[HSE06 with spin–orbit coupling] CaBiO3 (R3), holes (remark: The holes are so heavy that they may hop rather than move in bands, which the calculation assumes): highest power factor over relaxation time (300 K) = 11 ×10¹⁰ W/(m K² s), highest power factor over relaxation time (600 K) = 12 ×10¹⁰ W/(m K² s), highest power factor over relaxation time (900 K) = 11 ×10¹⁰ W/(m K² s)